Simulation summary

Task: estimate the r²SCAN result for As_Si substitutional impurity at the PtSi(110)∥Si(111) interface (1.3·10¹⁴ at./cm²) (remark: a nearly equal site gives another shift; an idealized interface; this method failed its lab check).
Answer: interface segregation energy E$_{seg}$ with respect to bulk Si -0.46 eV, E$_{seg}$ (relative to bulk PtSi) -1.10 eV and dopant energy difference (PtSi interior minus Si interior) 0.64 eV

Task: estimate the r²SCAN result for H as an interstitial at the interface of NiSi2(111) on Si(111), type B (1.95×10¹⁴ per cm²) (remark: another sort of site lies lower; an idealized interface; this method failed its lab check).
Answer: interface segregation energy E$_{seg}$ with respect to bulk Si -1.26 eV, E$_{seg}$ (relative to bulk NiSi$_2$) -1.39 eV, dopant energy difference (NiSi$_2$ interior minus Si interior) 0.13 eV and n-SBH shift relative to the undoped interface -0.16 eV